DFT results

| formula | space group | functional | remark | result | experimental value |
|---|---|---|---|---|---|
| orthorhombic ScGe | Cmcm, no. 63 | r²SCAN | - | r.m.s. amplitude of vibration of scandium parallel to the a axis at 298 K 0.075 angstrom; √⟨u_b²⟩ of Sc at 298 K 0.074 angstrom; Sc c-axis RMS displacement at 298 K 0.078 angstrom; r.m.s. amplitude of vibration of germanium parallel to the a axis at 298 K 0.075 angstrom; √⟨u_b²⟩ of Ge at 298 K 0.079 angstrom; Ge c-axis RMS displacement at 298 K 0.074 angstrom | - |
| MnAl2O4 spinel | Fd-3m, no. 227 | r2SCAN+D3 | D3 may have made this false | ΔEf -2.98 eV/atom | formation enthalpy -3.1099 eV/atom (cubic, 298 K) |